Simulation summary

triclinic Sn(SO4)Br2 (P-1, triclinic) | r2SCAN+rVV10 | volume of the conventional unit cell (16 atoms): 335.5 Å³
tetragonal Rb2NaLiSe2 (P-4m2, tetragonal) | DFT-PBEsol | volume of the unit cell: 169.9 Å³ | number of formula units Z: 1
rhombohedral strontium zirconium trioxide (R-3, rhombohedral) | DFT (r2SCAN) | unit-cell volume (hexagonal axes): 449.5 Å³ | number of atoms in the cell: 30
V6Ni16Si7 G-phase | DFT (r2SCAN) | unit cell volume: 1329 Å³ | number of formula units Z: 4
orthorhombic Mn2HgS2Te (Imm2, orthorhombic) | DFT-PBEsol (remark: not the ground state) | cell volume (Z = 2): 299.2 Å³
rhombohedral Mg2Al3InSe8 (R-3m, rhombohedral) | PET-OMAD-S (machine-learned potential) | conventional cell volume (hexagonal axes): 963.0 Å³ | number of formula units Z: 3 | volume per atom: 22.93 Å³
tetragonal MnCoTiSi2 (I-4m2, tetragonal) | DFT (LDA) | unit cell volume (10 atoms): 125.6 Å³
monoclinic TaNbAs2P2 (Cm, monoclinic) | SOGGA | volume of the unit cell: 197.1 Å³ | number of atoms in the cell: 12 | volume per atom: 16.42 Å³
BaAl2Ge2 (I4/mmm) | DFT-PBE | unit-cell volume (10 atoms): 238.0 Å³
monoclinic Ti16PtSi31 (C2, monoclinic) | DFT (r2SCAN) | volume of the unit cell: 1351 Å³ | number of formula units Z: 2 | volume per atom: 14.07 Å³
CsCl-type cobalt monoaluminide | DFT (LDA) | cell volume V: 21.80 Å³ | number of atoms in the cell: 2
ZnAlSbSe (Pmn21) | hybrid DFT (HSE06) | unit-cell volume: 210.3 Å³ | number of formula units Z: 2 | volume per atom: 26.29 Å³
CuAu-ordered InGaSb2 (P-4m2) | DFT (LDA) | cell volume V: 123.6 Å³ | number of formula units Z: 1
monoclinic Mg2BN2Br (C2/c, monoclinic) | MACE-MPA-0 (machine-learned potential) | unit-cell volume (Z = 4): 380.7 Å³
Dy2PtAl6Si4 (R-3m) | DFT-PBE | unit-cell volume (hexagonal axes, 39 atoms): 763.2 Å³
tetragonal Mo3Co4Ni5 (P4/mmm, tetragonal) | PET-OMat-S (machine-learned potential) | unit cell volume: 140.8 Å³ | number of formula units Z: 1
NaK2P (Fm-3m) | PET-MAD-S 1.6 (machine-learned potential) | volume of the conventional unit cell (Z = 4): 469.4 Å³
triclinic Ba16Te7SeO40 (P-1, triclinic) | r2SCANh | volume of the unit cell: 995.2 Å³ | number of atoms in the cell: 64 | volume per atom: 15.55 Å³
tetragonal Ag2MgSnS4 (I-42m, tetragonal) | DFT (r2SCAN) | cell volume: 382.1 Å³ | number of atoms in the cell: 16
tetragonal RbBa2AgO4 (I4/mmm, tetragonal) | r2SCAN+rVV10 | unit cell volume (16 atoms): 289.0 Å³
orthorhombic Hf2FeCo2Si (Cmcm, orthorhombic) | DFT (r2SCAN) | cell volume V: 330.0 Å³ | number of atoms in the cell: 24 | volume per atom: 13.75 Å³
orthorhombic Hg2STe (Pmc21, orthorhombic) | vdW-DF3-opt2 | unit cell volume (8 atoms): 246.6 Å³
tetragonal Na2LiLuBi2 (P-4m2, tetragonal) | r2SCAN+rVV10 | unit-cell volume (6 atoms): 183.7 Å³ | volume per atom: 30.62 Å³
monoclinic Tl2C2O5 (C2, monoclinic) | DFT (r2SCAN) | conventional cell volume: 315.0 Å³ | number of atoms in the cell: 18
L11 PtAg (R-3m) | DFT (r2SCAN) | unit cell volume (hexagonal axes, Z = 3): 96.12 Å³
tetragonal TiNi2AuZn2 (P4mm, tetragonal) | PET-OMAD-S (machine-learned potential) | volume of the unit cell: 79.06 Å³ | number of atoms in the cell: 6
Al2SiO5 (Cmcm) | DFT (r2SCAN) | unit cell volume (Z = 4): 294.4 Å³
cubic Au2Al3Zn (Pn-3m, cubic) | DFT (r2SCAN) | cell volume: 217.7 Å³ | number of atoms in the cell: 12 | volume per atom: 18.14 Å³
orthorhombic LiTiZnGa (Pmmm, orthorhombic) | hybrid DFT (HSE06) | conventional cell volume: 60.63 Å³ | number of atoms in the cell: 4
CsSnBr3 (R-3c) | r2SCAN+rVV10 | volume of the conventional unit cell (hexagonal axes, 30 atoms): 1145 Å³ | volume per atom: 38.17 Å³
triclinic Ba4In2TeSe7 (P1, triclinic) | PET-OMAD-S (machine-learned potential) | cell volume V: 438.1 Å³ | number of formula units Z: 1 | volume per atom: 31.29 Å³
Al3CrO6 (R3) | r2SCAN+U | volume of the unit cell (hexagonal axes): 264.6 Å³ | number of formula units Z: 3 | volume per atom: 8.820 Å³